Computed values

DFT-r2SCAN gives cubic Bi2Sn2O7 a G-modulus of 80 GPa and a Young's modulus (Y) of 208 GPa.
DFT-r2SCAN predicts that Ca5Al2 [Ibam, No. 72] has a resistivity–mean free path product along the worst axis of 177 ×10⁻¹⁶ Ω m².
DFT-r2SCAN gives ScPd6Al [P4/mmm] a stiffness coefficient c11 of 208 GPa, a stiffness coefficient c12 of 148 GPa, a stiffness coefficient c13 of 152 GPa, a stiffness coefficient c33 of 207 GPa, a stiffness coefficient c44 of 90.6 GPa and a stiffness coefficient c66 of 83.3 GPa.
PET-OMAD-S (machine-learned potential) predicts that BeCu2SiS4 [Aem2] has an atomic volume of 16.3 Å³ per atom.
DFT (LDA) predicts that Kr [Im-3m, No. 229] (remark: doubtful: it includes the strain energy of another functional's geometry) has an energy relative to fcc of 5.13 meV per atom.
r2SCAN+U predicts that ZnMnF4 [C2/c, No. 15] has a Zn–F nearest-neighbor distance of 1.96 Å and a Mn–F nearest-neighbor distance of 2.09 Å.
r2SCAN+rVV10 predicts that Ba2CuP2 [C2/m] has a plasma frequency ω_p of 0.34 eV, an rms band velocity at the Fermi level of 2.26 ×10⁵ m/s, a lowest plasma frequency ω_p of 0.21 eV, a maximum Drude plasma frequency of 0.48 eV and a resistivity–mean free path product along the best axis of 589 ×10⁻¹⁶ Ω m².
DD-RSH-CAM gives Sb vacancy in Ca2ScSbO6 [P21/c] (remark: further charges may be stable) an E(+3/−1) - E_VBM of 3.00 eV and an E_CBM - E(+3/−1) of 4.49 eV.
DFT (LDA) gives OsCl2F6 [R-3] an atomic volume of 14.7 Å³ per atom.
DFT-r2SCAN gives La2RuAg [P4/mmm, No. 123] an average Bader charge of La of 1.21 e, an average Bader charge of Ru of -1.50 e and an average Bader charge of Ag of -0.93 e.
DFT-r2SCAN predicts that the 237Np Mössbauer spectrum of KAg2NpBr8 [P-1] has a δ(Np) relative to NpAl2 of -2 mm/s.
BEEF-vdW gives TaCo4Cu [F-43m] (+1.5% biaxial strain in the (001) plane) an electronic DOS in a window of about ±0.2 eV centered on the Fermi energy of 1.295 states/eV per atom, a spin polarization near E_F of -54.24 % and a largest atomic spin magnetic moment of 0.832 μ_B.
r2SCAN+rVV10 predicts that KUI6 [C2/m, No. 12] has a U–I nearest-neighbor distance of 2.91 Å and a K–I nearest-neighbor distance of 3.45 Å.
r2SCAN+D3(BJ)-ATM gives Sc5Y3N8 [P4mm, No. 99] an atomic volume of 12.6 Å³ per atom.
DFT-r2SCAN gives PdCrSnO6 [P42nm, No. 102] an average self-force constant of Pd of 568 N/m, an average self-force constant of Cr of 346 N/m, an average self-force constant of Sn of 401 N/m and an average self-force constant of O of 241 N/m.
DFT-r2SCAN gives La2Ni4RhSi3 [P-4m2, No. 115] a reflectivity (450 nm) of 45 %, a reflectivity (550 nm) of 49 %, a reflectivity (633 nm) of 59 % and a reflectivity (650 nm) of 60 %.
DFT-r2SCAN gives Zr4Sb2AsP [P-3m1, No. 164] a CIELAB lightness of 73, an a* (CIELAB colour) of 1, a CIELAB b* (+ yellow, − blue) of -2 and a C*_ab of 3.
HSE06+BSE gives Ba2CaSrTaNbO9 [P3m1, No. 156] an E_B of the lowest-lying direct exciton of 0.802 eV, a lowest optically allowed excitonic transition energy of 4.155 eV and a refractive index at 589 nm including excitonic effects of 2.160.
SOGGA predicts that VWP2 [P-3m1, No. 164] has an atomic volume of 13.4 Å³ per atom.
r2SCAN+rVV10 predicts that Tm6FeSb2 [P-62m, No. 189] has a CIELAB lightness of 71, an a* (CIELAB colour) of 0.00, a CIELAB b* (+ yellow, − blue) of 3 and a C*_ab of 3.
DFT-r2SCAN gives SrAgIn2 [R-3m, No. 166] a reflectivity (450 nm) of 41 %, a reflectivity (550 nm) of 40 %, a reflectivity (633 nm) of 47 % and a reflectivity (650 nm) of 49 %.
r2SCAN+rVV10 gives the rhombohedral TlBiS2 (10-14)/cubic TbNiSb (110) interface a work of separation of 1.47 J/m^2 and a shortest interatomic distance across the interface of 2.32 Å.
DFT-r2SCAN predicts that LaFeZnAl2 [P4/mmm, No. 123] has a Néel temperature T_N of 613 K, a mean-field ordering temperature of 793 K, a width of the magnon spectrum of 342 meV and a maximum spin-wave velocity of 120 km/s.
DFT-r2SCAN gives Mg3Ru2Ga3 [P-62m, No. 189] an electron occupation of the 4d subshell per ruthenium atom of 7.7, a normalized first moment of the occupied Ru 4d projected density of states about E_F of -2.20 eV, an electron occupation of the 4s subshell per gallium atom of 1.3, a normalized first moment of the occupied Ga 4s projected density of states about E_F of -7.08 eV, an electron occupation of the 4p subshell per gallium atom of 2.6 and a normalized first moment of the occupied Ga 4p projected density of states about E_F of -3.52 eV.
DFT-r2SCAN predicts that Pb2ZnSeTe2 [I4/mmm, No. 139] has a calculated bandgap of 0.21 eV.
r2SCAN+U gives Cu3Cr4(PO4)6 [P-1, No. 2] an average Bader charge of Cu of 1.35 e, an average Bader charge of Cr of 1.99 e, an average Bader charge of P of 3.89 e and an average Bader charge of O of -1.47 e.
r2SCAN+rVV10 with HSE06 band edges predicts that antisite Se on the Te sublattice in AgAlTeSe [I212121, No. 24] (growth conditions most conducive to defect formation) has a defect formation energy at the valence band maximum (q = 0) of 0.08 eV.
DFT-r2SCAN gives ZrH2Se [R3m, No. 160] a m_e* of 0.54 m0.
DFT-r2SCAN gives the (001) surface of YbGa2Al2 [I4/mmm, No. 139] (outermost layer a half layer of Al, subsurface Ga) a mean in-plane tensile surface stress of 0.7 N/m.
r2SCAN+rVV10 predicts that PuS3 [P21/m, No. 11] has a nearest-neighbour S–S distance of 2.05 Å and a Pu–S nearest-neighbor distance of 2.75 Å.
r2SCAN+rVV10 predicts that AuS [C2/m, No. 12] (600 K) has a phononic part of the thermal conductivity for heat flow along the crystallographic a axis of 0.83 W m⁻¹ K⁻¹, a b-direction phonon thermal conductivity k_ph of 9.9 W m⁻¹ K⁻¹ and a phonon thermal conductivity parallel to c of 0.96 W m⁻¹ K⁻¹.
DFT-r2SCAN gives Ni9SiSb2 [P4/mmm, No. 123] a real part of the relative permittivity at 633 nm of -12 and an ε_2 at 633 nm of 23.